Computed values

Compound, Space group, Case, Functional, Remark, Result
CdSn2Se2Te, P3m1, -, r2SCAN-L, -, average DOS within approximately ±0.2 eV of the Fermi level 0.024 states/eV per atom
MgSn(SO4)2, C2/m, p-type carriers, HSE06 with spin–orbit coupling, -, thermopower at 900 K for a doping level of 1e+18 cm⁻³ 774 μV K⁻¹; thermopower at 900 K for a doping level of 1e+19 cm⁻³ 575 μV K⁻¹; thermopower at 900 K for a doping level of 1e+20 cm⁻³ 377 μV K⁻¹; thermopower at 900 K for a doping level of 1e+21 cm⁻³ 181 μV K⁻¹
CsMn(SeO4)2, C2/m, -, r²SCAN, -, Cs 5p electron count per atom (filled states) 6.0; Cs 5p-band center vs. VBM (occupied states) -6.45 eV; Mn 3d electron count per atom (filled states) 4.9; Mn 3d-band center vs. VBM (occupied states) -3.02 eV; Se 4p electron count per atom (filled states) 1.4; Se 4p-band center vs. VBM (occupied states) -6.54 eV
LaPt2(110)/YF3(010) interface, -, -, r2SCAN+rVV10, this method failed a lab check: work of separation, work of separation 0.75 J m-2
terbium calcium oxyborate, Cm, -, r²SCAN, -, shear modulus G 44.6 GPa; E 118 GPa; Poisson's ratio 0.32; crystal density 3.80 g cm⁻³; bulk modulus of elasticity 109 GPa; AU 0.35
zircon-type scandium phosphate, I4_1/amd, Sc interstitial, HSE06, -, (3+/2+) thermodynamic transition level above the valence band edge 3.81 eV; (3+/2+) thermodynamic transition level below the conduction band edge 2.88 eV; (2+/+) thermodynamic transition level above the valence band edge 4.42 eV; (2+/+) thermodynamic transition level below the conduction band edge 2.28 eV; (+/0) thermodynamic transition level above the valence band edge 5.00 eV; (+/0) thermodynamic transition level below the conduction band edge 1.70 eV
Y3Si2, Immm, -, r²SCAN, -, shear modulus G 43.1 GPa; E 107 GPa; Poisson's ratio 0.24; crystal density 4.46 g cm⁻³; bulk modulus of elasticity 61.7 GPa; AU 1.6
Sc2MgZn8, Immm, -, r²SCAN, -, unscreened intraband plasma energy 4.13 eV; smallest eigenvalue of the unscreened plasma frequency tensor 3.31 eV; lowest-energy plasmon 13.12 eV; Q_LSP (−ε′/ε″) at 633 nm 0.44; solar absorptance of an opaque sample 34 %; visible transmittance T_vis at a film thickness of 10 nm 20 %